formula  symmetry  functional  states at the Fermi level per eV per atom of its element (Y 4d)  states at the Fermi level per eV per atom of its element (Ir 5d)  states at the Fermi level per eV per atom of its element (Ga 4s)  states at the Fermi level per eV per atom of its element (Ga 4p)
tetragonal YIr$_2$Ga$_2$  I4/mmm, no. 139  r2SCAN meta-GGA  0.55  0.69  0.048  0.36